We ran r²SCAN on La3Ni3Sb4 in I-43d and found that its unsigned quadrupole coupling constant (QCC) of Ni is 1.67 MHz, its highest NQR transition frequency for Ni is 0.837 MHz, its electric field gradient Vzz at Sb is -6.45 ×10²¹ V/m², its asymmetry parameter η of the Sb EFG tensor is 0.00, its unsigned quadrupole coupling constant (QCC) of Sb is 84.7 MHz and its highest NQR transition frequency for Sb is 25.4 MHz. When P-4m2 InGaP2(112) [zincblende (110)] on P42/mnm ZnF2(100) is calculated with r2SCAN+rVV10, the work of separation (WoS) is 0.889 J m-2, the shortest interatomic distance across the interface is 1.90 Å and the interface dipole potential step ΔV is -1.06 eV. We ran r²SCAN on the (001) surface of W3MnB4 in Pmm2 (ending in B over W) and found that its work function is 4.85 eV. When CsCrAs2S7 in C2 (on the lattice of CsCrP2S7) is calculated with GGA-PBEsol, the calculated VBM–CBM gap is 0.47 eV.